BLYP gives cubic double perovskite strontium aluminum niobate a conventional cell volume (Z = 4) of 496.4 Å³.
r2SCAN+rVV10 gives AgTi [#51] a cell volume V (4 atoms) of 67.67 Å³.
r2SCAN+rVV10 predicts that Cs2KAcCl6 [P21/c] has a unit cell volume of 739.4 Å³, a number of formula units Z of 2 and a volume per atom of 36.97 Å³.
PET-OMat-S (machine-learned potential) predicts that TiW$_2$NbO$_8$ [#65] (remark: doubtful: it relaxed to a cell whose proportions differ from the given one's by over 8%) has a unit cell volume (24 atoms) of 287.7 Å³.
PET-OMat-S (machine-learned potential) predicts that SnAuLa [#186] has a cell volume V (Z = 2) of 158.9 Å³.
r2SCAN+D3(BJ) predicts that Bi$_2$Hg$_3$I$_2$ [#2] has a volume of the conventional unit cell of 266.2 Å³ and a number of atoms in the cell of 7.
HSE06+D3 gives Cs$_3$AsSe$_3$ [#198] a unit cell volume of 1100 Å³ and a number of formula units Z of 4.
GAM predicts that Ta5WMo4 [P4/mmm] has a conventional cell volume of 168.7 Å³ and a number of atoms in the cell of 10.